DFT results

Within r2SCAN+rVV10, Tl3Mg2SbTe6 (C2/m) is found to have a Sb quadrupolar coupling constant C_Q (absolute value) of 23.3 MHz and a max. NQR freq. (Sb) of 7.00 MHz. a Hg0.1875Cd0.8125S0.5625Te0.4375/GaSb heterostructure on GaSb(110) was studied in HSE06+SOC, where its VBM of Hg0.1875Cd0.8125S0.5625Te0.4375 relative to GaSb equals -1.029 eV, its calculated band gap of Hg0.1875Cd0.8125S0.5625Te0.4375 equals 1.021 eV and its calculated band gap of GaSb equals 0.593 eV. orthorhombic F2 Hg1 Ni1 (Fdd2, No. 43) was studied in r2SCAN+U, where its total magnetic moment per atom equals 0.00 Bohr magnetons per atom. Nb8Cu (Fmmm) was studied in r2SCAN meta-GGA, where its lattice parameter a equals 4.583 Å, its lattice parameter b equals 9.943 Å, its cell length c equals 13.74 Å, its ρ equals 8.558 g/cm³, its mean NN distance equals 2.774 Å and its average bond length from Cu to its 8 closest atoms equals 2.794 Å. tetragonal Ca1 O1 Sr1 Te1 (P4/nmm, No. 129) was studied in HSE06 hybrid DFT, where its calculated energy band gap equals 2.66 eV. monoclinic Rb2 S4 Si1 (C2/m, No. 12) was studied in r2SCAN+rVV10 shifted to the HSE06 gap, where its n_∞ equals 1.98, its optical permittivity ε_opt equals 3.91, its index of refraction n for 589 nm light equals 2.04, its optical anisotropy Δn in the long-wavelength limit equals 0.262, its optical birefringence at 589 nm equals 0.308 and its Abbe's number equals 21. hexagonal Au1 C2 Ga1 Mn4 (P-6m2, No. 187) was studied in r2SCAN meta-GGA, where its ⟨q_Bader⟩(Mn) equals 0.93 e, its ⟨q_Bader⟩(Au) equals -0.64 e, its ⟨q_Bader⟩(Ga) equals -0.31 e and its ⟨q_Bader⟩(C) equals -1.39 e. Within r2SCAN with HSE06 band edges, Y_Cd in B1 cadmium sulfide (remark: Its formation energy is below zero at every Fermi level, so either the crystal takes up this defect in bulk, or a competing phase that would limit it isn't listed) is found to have a (+1/0) charge transition level above the VBM of 1.23 eV and a (+1/0) charge transition level below the CBM of 0.00 eV. Within r2SCAN meta-GGA, rhombohedral C1 Hf1 N1 Ta1 (R3m, No. 160) is found to have a partial DOS of Hf 5d states at E_F per eV and Hf atom of 0.27, a partial DOS of Ta 5d states at E_F per eV and Ta atom of 0.61, a partial DOS of C 2p states at E_F per eV and C atom of 0.095 and a partial DOS of N 2p states at E_F per eV and N atom of 0.13. When Hg2SO4 (P2/c) is measured, the formation enthalpy is -1.0986 eV/atom (298 K). Hg2SO4 (P2/c) was studied in r2SCAN, corrected for spin-orbit coupling, where its enthalpy of formation equals -1.04 eV atom⁻¹. rhombohedral B4 Ca2 Ga1 In3 O14 (R3, No. 146) was studied in r2SCAN meta-GGA, where its enthalpy of formation equals -2.42 eV atom⁻¹. monoclinic gallium bismuthide (P2_1/m, No. 11) was studied in r2SCAN+rVV10, where its energy of exfoliation equals 38.8 meV/Å², its exfoliation energy per atom equals 104 meV per atom, its monolayer density of states at the Fermi level equals 0.43 per eV per atom, its Φ_monolayer equals 4.10 eV and its monolayer thickness between outermost atomic centers equals 6.42 Å. Within HSE06+SOC, holes in hexagonal calcium monophosphide (P-62m, No. 189) is found to have a Seebeck coefficient α for a doping density of 1e+18/cm³ at 600 K of 555 μV K⁻¹, a Seebeck coefficient α for a doping density of 1e+19/cm³ at 600 K of 358 μV K⁻¹, a Seebeck coefficient α for a doping density of 1e+20/cm³ at 600 K of 177 μV K⁻¹ and a Seebeck coefficient α for a doping density of 1e+21/cm³ at 600 K of 54 μV K⁻¹. rhombohedral Ba3 La1 O6 Rh1 (R-3c, No. 167) was studied in r2SCAN meta-GGA, where its ΔE_hull equals 0.0 meV per atom, its atomization energy per atom equals 5.64 eV atom⁻¹ and its ρ equals 6.74 g/cm³. hexagonal C2 Ga1 N1 Nb4 (P-6m2, No. 187) was studied in r2SCAN meta-GGA, where its plasma energy equals 4.69 eV, its root-mean-square Fermi velocity equals 4.91 ×10⁵ m/s, its ρ_0 × λ equals 12.0 ×10⁻¹⁶ Ω m², its smallest intraband plasma frequency equals 3.09 eV, its highest plasma frequency ω_p in any direction equals 5.32 eV and its ρλ product along the best axis equals 9.67 ×10⁻¹⁶ Ω m². trigonal Cd2 H8 K3 Li1 (P-3m1, No. 164) was studied in r2SCAN meta-GGA, where its hole effective mass in the ab plane equals 1.7 m₀ and its effective hole mass along the crystallographic c axis equals 1.7 m₀. rhombohedral Au1 Bi4 Pd2 (R-3m, No. 166) was studied in r2SCAN meta-GGA, where its lattice parameter a equals 4.602 Å, its cell length c equals 28.76 Å, its ρ equals 11.76 g/cm³, its mean NN distance equals 2.852 Å, its shortest bond length from Pd to its first coordination sphere equals 2.788 Å and its longest Pd bond length in the first coordination shell equals 3.043 Å. MnIn2SnO6 (R-3) was studied in r2SCAN+U shifted to the HSE06 gap, where its n_o(589 nm) equals 2.10 and its refractive index at 589 nm for light polarized along c equals 2.00. The (100) surface of Mg3Hg2Se5 (I-4m2) (8.5 Å film) was studied in PET-OMAD-S (machine-learned potential), where its E_surf equals 0.34 J m⁻². The (11-20) surface plane of hexagonal C1 In1 Nb1 Ta1 (P-6m2, No. 187) (film 4.7 angstroms in thickness) was studied in HSE06 hybrid DFT, where its calculated energy band gap equals 0.00 eV. hexagonal La1 Se2 Tl1 (P6_3/mmc, No. 194) was studied in r2SCAN meta-GGA, where its shear modulus of elasticity equals 18 GPa and its modulus of elasticity equals 47 GPa. Within r2SCAN meta-GGA, BaPd5Ge2 (Immm) is found to have a single-crystal elastic constant C11 of 132 GPa, a single-crystal elastic constant C12 of 75.8 GPa, a single-crystal elastic constant C13 of 66.3 GPa, a single-crystal elastic constant C22 of 198 GPa, a single-crystal elastic constant C23 of 67.3 GPa and a single-crystal elastic constant C33 of 132 GPa. Va_S in tetragonal Ag2 Mg1 S4 Si1 (I-4, No. 82) was studied in r2SCAN with HSE06 band edges, where its number of unpaired spins in charge state +2 equals 0.00, its number of unpaired spins in charge state 0 equals 0.00 and its number of unpaired spins in charge state -1 equals 1. Within r2SCAN with HSE06 band edges, crystalline Cu on amorphous ZrO2 with 7 O/nm² between them (remark: a learned potential made the glass; doubtful) is found to have a p-type Schottky barrier height of 2.308 eV.